Crystal; Space group; Method; Result
TiNbSi4C6; Pmm2, no. 25; DFT-PBEsol; unit-cell volume (12 atoms) 136.1 Å³
PbZnSSe; P4/mmm, no. 123; DFT-r2SCAN; "cell volume V 92.39 Å³; number of atoms in the cell 4"
IrPTe; P213; DFT (LDA); unit cell volume (Z = 4) 213.9 Å³
Pt2GeSi; P4/mmm, no. 123; DFT (LDA); volume of the unit cell (4 atoms) 60.05 Å³
H4P2O3; C2; r2SCAN+D4; cell volume V (Z = 2) 209.7 Å³
Li2YbPb; Fm-3m, no. 225; r2SCAN+rVV10; "cell volume V 328.6 Å³; number of atoms in the cell 16"
CdBeSeTe; P3m1, no. 156; DFT-PBEsol; "volume of the unit cell 99.88 Å³; number of formula units Z 1"
Fe2O3 (iron(III) oxide); Cm, no. 8; r2SCAN+U; "unit-cell volume 444.0 Å³; number of formula units Z 8"